According to r2SCAN+rVV10, the (021) VO(NO3)3 surface (P21/c) has a surface energy of 0.15 J/m².
According to DFT (r2SCAN), the (100) LaFe2AlO6 surface (Imm2) (film thickness 11.1 Å) has a surface energy of 1.13 J/m².
At the PET-MAD-S 1.6 (machine-learned potential) level, the (110) PbPo surface (Fm-3m) (film thickness 7.0 Å) shows a surface energy of 0.44 J/m².
At the DFT (r2SCAN) level, the (112) surface of Zr3Ni (I-42m) shows a surface energy of 1.71 J/m².
According to DFT (r2SCAN), the (210) surface of MnNiSi (Pnma) has a surface energy of 1.81 J/m².
According to DFT (r2SCAN), the (101) Sr3Nb2O7 surface (I4/mmm) has a surface energy of 1.10 J/m².
According to DFT (r2SCAN), the (012) Ti12SnSb3 surface (Pmmm) has a surface energy of 1.68 J/m².
According to DFT (r2SCAN), the (210) Ru4Al3B2 surface (P4/mmm) (a half-occupied layer of Al termination above Ru) has a surface energy of 2.56 J/m².
According to DFT (r2SCAN), the (100) face of bismutocolumbite (BiNbO4) has a surface energy of 0.80 J/m².
According to DFT (r2SCAN), the (110) Li7Ag32AuF40 surface (P4) has a surface energy of 0.46 J/m².
At the DFT (r2SCAN) level, the (010) CrTaO4 surface (P2/c) shows a surface energy of 1.55 J/m².
At the DFT (r2SCAN) level, the (100) AuCu3-type LaSn3 surface (a half-occupied layer of Sn termination above LaSn) shows a surface energy of 0.67 J/m².
At the DFT (r2SCAN) level, the (110) Y5CuGa4 surface (P4/mmm) (film thickness 4.9 Å) shows a surface energy of 1.07 J/m².
At the r2SCAN+rVV10 level, the (131) Na4MgWO6 surface (C2) shows a surface energy of 0.96 J/m².
According to DFT (r2SCAN), the (100) Fe3PtN surface (Pm-3m) has a surface energy of 1.78 J/m².
According to DFT (LDA), the (11-20) ordered In0.25Ga0.75As0.25Sb0.75 surface (R3m) (film thickness 6.5 Å) (remark: doubtful: it includes the strain energy of another functional's geometry) has a surface energy of 0.62 J/m².
At the HISS level, the (101) La3Ti2N6 surface (I4/mmm) (film thickness 7.7 Å) (remark: doubtful: it includes the strain energy of another functional's geometry) shows a surface energy of 1.28 J/m².
According to r2SCAN+D4, the (11-20) surface of InGa3P3As (R3m) (5.9 Å film) has a surface energy of 0.89 J/m².
According to DFT (r2SCAN), the (201) surface of Ti8N5 (P-4m2) has a surface energy of 2.22 J/m².
According to DFT (r2SCAN), the (100) surface of Mg2Te3O8 (C2/c) (ending in half a plane of O over half a plane of Te, half a plane of O and O) has a surface energy of 0.54 J/m².
According to r2SCAN+rVV10, the (20-25) AsF5 surface (R32) has a surface energy of 0.10 J/m².
At the DFT (r2SCAN) level, the (110) In2SbBi surface (I-42d) (film thickness 9.4 Å) shows a surface energy of 0.38 J/m².
According to DFT (r2SCAN), the (10-17) Ti5N4 surface (R-3m) has a surface energy of 1.71 J/m².
At the r2SCAN+rVV10 level, the (20-1) Tl2Cu2Hf3Se8 surface (C2/m) (Tl termination above Se) shows a surface energy of 0.34 J/m².